{"compound": "Rb2WSb6O18(IO3)2", "space_group": "P-3m1", "method": "HSE06+D3", "magnetic moment per formula unit [μB]": 0.00}
{"compound": "N4 Ti1 Y3", "space_group": "Cmmm", "method": "DFT-r2SCAN", "magnetic moment [μB/formula unit]": 0.00}
{"compound": "Ca2RuTaO6", "space_group": "I4/m", "method": "AM05", "remark": "another spin order may be lower", "total magnetic moment [μB/formula unit]": 1.00}
{"compound": "Co1 Mo2 W1", "space_group": "R-3m", "method": "MVS", "remark": "another spin order may be lower", "net moment per formula unit [μB]": 1.48}
{"compound": "Al1 Co3 Mn2", "space_group": "P-3m1", "method": "SOGGA", "net moment per formula unit [μB]": 8.00}
{"compound": "CrB-type LaGa", "space_group": "Cmcm", "method": "DFT-r2SCAN", "magnetic moment per formula unit [μB]": 0.09}
{"compound": "Sc11 Y1", "space_group": "P6/mmm", "method": "DFT-r2SCAN", "total spin moment per formula unit [μB]": 7.83}
{"compound": "Cd1 Cu2 O4", "space_group": "I4_1/a", "method": "r2SCAN+U", "magnetic moment per formula unit [μB]": 0.00}
{"compound": "Al2 Cu2 S3 Se1", "space_group": "Pm", "method": "HSE06+D3", "net magnetic moment per formula unit [μB]": 0.00}
{"compound": "MnIr3", "space_group": "P63/mmc", "method": "vdW-DF2", "remark": "not the ground state", "net magnetic moment per formula unit [μB]": 1.93}
{"compound": "GeVP3", "space_group": "Pnma", "method": "DFT-PBE", "remark": "another spin order may be lower", "total spin moment per formula unit [μB]": 1.99}
{"compound": "F1 Fe1 Ni1 O4 P1", "space_group": "C2/c", "method": "PBE+U", "total spin moment [μB per formula unit]": 0.00}
{"compound": "BaCaMnF6", "space_group": "Aea2", "method": "PBE+U", "total spin moment [μB/formula unit]": 0.00}
{"compound": "Au1 Nb1 Se4", "space_group": "P2_1/c", "method": "r2SCAN+rVV10", "total magnetic moment [μB per formula unit]": 0.00}
{"compound": "C2 Lu1 Ru2", "space_group": "P-3m1", "method": "DFT-r2SCAN", "net magnetic moment [μB/formula unit]": 0.00}
{"compound": "pyrochlore NaTaO3", "method": "DFT-r2SCAN", "total spin moment per formula unit [μB]": 0.00}
{"compound": "Te5 Ti4", "space_group": "C2/c", "method": "r2SCAN+rVV10", "net magnetic moment per formula unit [μB]": 0.02}
{"compound": "LuO(OH)", "space_group": "P21/m", "method": "DFT-HSE06", "net magnetic moment [μB per formula unit]": 0.00}
{"compound": "B1 Be1 Ta1", "space_group": "P6_3/mmc", "method": "DFT-r2SCAN", "net magnetic moment per formula unit [μB]": 0.00}
{"compound": "O6 V2 Zn1", "space_group": "C222_1", "method": "r2SCAN+U", "net moment per formula unit [μB]": 0.00}
{"compound": "(C3AsN3BrF7)(C3AsN3F8)3", "space_group": "P1", "method": "HSE06+D3", "magnetic moment per formula unit [μB]": 0.00}
{"compound": "Ba4 O18 Sb3 Sr2 Y3", "space_group": "P1", "method": "DFT-r2SCAN", "magnetic moment per formula unit [μB]": 0.00}
{"compound": "Cu3 Se2 Te1", "space_group": "Imm2", "method": "DFT-PBEsol", "magnetic moment [μB per formula unit]": 0.00}
{"compound": "O6 Pb2 Sn1", "space_group": "P4_2/mnm", "method": "DFT-r2SCAN", "total spin moment per formula unit [μB]": 0.00}
{"compound": "C2 Rh1 U2", "space_group": "I4/mmm", "method": "DFT-PBEsol", "net magnetic moment per formula unit [μB]": 1.57}
{"compound": "F6 K1 Mo1 Tl2", "space_group": "Fm-3m", "method": "r2SCAN+U", "magnetic moment per formula unit [μB]": 3.0}
{"compound": "F6 Pb1 Ra1", "space_group": "R-3m", "method": "DFT-r2SCAN", "magnetic moment [μB per formula unit]": 0.00}
{"compound": "Pu2 S6 Tl1", "space_group": "Immm", "method": "DFT-r2SCAN", "net magnetic moment per formula unit [μB]": 9.0}
{"compound": "N4 Th1 Y4", "space_group": "I4/m", "method": "DFT-r2SCAN", "magnetic moment [μB/formula unit]": 0.00}
{"compound": "Mn1 Pd3 Te4", "space_group": "P-3m1", "method": "DFT-r2SCAN", "net magnetic moment [μB/formula unit]": 4.10}
{"compound": "Au2 Ir4 K1 Lu2 Sc3", "space_group": "P4/mmm", "method": "DFT-PBEsol", "magnetic moment [μB/formula unit]": 0.00}
{"compound": "Pd3 Po2", "space_group": "R32", "method": "DFT-r2SCAN", "magnetic moment [μB/formula unit]": 0.00}